Calculated properties

- Rb2Li3CoO4 [Ibam]: DFT (r2SCAN) total magnetic moment 0.00 μB per formula unit
- orthorhombic Y7C2Bi3 [Cmmm]: r²SCAN+rVV10 magnetic moment per formula unit 0.00 μB
- cubic VRuCoGa intermetallic [F-43m]: WC (remark: other calculations of this phase find no net moment) total magnetic moment per formula unit 0.98 μB
- KB4N4 [P-6m2]: r²SCAN+rVV10 magnetic moment 0.00 μB per formula unit
- tetragonal PdBe4 intermetallic [I4/m]: DFT (r2SCAN) total spin moment 0.00 μB per formula unit
- tetragonal LuFeNO [P4/mmm]: WC (remark: another spin order may be lower) net moment per formula unit 3.85 μB
- tetragonal KBBr4 [P4/nbm]: DFT (r2SCAN) total spin moment per formula unit 0.00 μB
- orthorhombic Ca3TeSe2 [Fddd]: DFT (r2SCAN) magnetic moment per formula unit 0.00 μB
- cubic Pt7Ni intermetallic [Fm-3m]: LAK (remark: doubtful; other calculations of this phase find no net moment) magnetic moment 4.43 μB per formula unit
- NiPt2Te2 [C2/c]: r²SCAN+rVV10 total magnetic moment 0.00 μB/formula unit
- Nb3N2 [P6322]: r²SCAN+rVV10 net magnetic moment 0.00 μB/formula unit
- orthorhombic FeGeS2 [C222]: r²SCAN+rVV10 total spin moment 0.00 μB/formula unit
- orthorhombic BaFe2TeO6 [Cmc21]: DFT (r2SCAN) net magnetic moment 0.00 μB/formula unit
- monoclinic rubidium iridium oxide Rb4IrO4 [C2/m]: PBEsol+SOC (remark: other calculations of this phase find no net moment) total magnetic moment 2.61 μB/formula unit
- orthorhombic gallium tin tantalum oxide GaSnTaO6 [Pna21]: r²SCAN+rVV10 magnetic moment 0.00 μB/formula unit
- orthorhombic lithium aluminum molybdenum oxide Li2AlMoO4 [Cmc21]: r²SCAN+U magnetic moment 0.00 μB/formula unit
- FeSn2Te2F2 [P-4m2]: DFT (r2SCAN) net magnetic moment 0.00 μB/formula unit
- tetragonal nickel selenide Ni2Se [P4/nmm]: revTPSS net magnetic moment 0.00 μB per formula unit
- monoclinic calcium manganese oxide Ca2MnO3 [C2/c]: r²SCAN+U total magnetic moment 0.00 μB per formula unit
- monoclinic niobium palladium telluride NbPd2Te3 [P21/m]: r²SCAN+rVV10 net moment per formula unit 0.00 μB
- hexagonal Li2PdCu intermetallic [P-6m2]: DFT (r2SCAN) magnetic moment 0.00 μB/formula unit
- orthorhombic Li2GdIn4 intermetallic [Pnma]: PBE+U (remark: another spin order may be lower) total spin moment per formula unit 7.3 μB
- tetragonal lithium zinc vanadate (LiZnVO4) [I-4]: DFT (r2SCAN) magnetic moment 0.00 μB per formula unit
- trigonal scandium chloride (ScCl3) [P-31m]: DFT (r2SCAN) net moment 0.00 μB/formula unit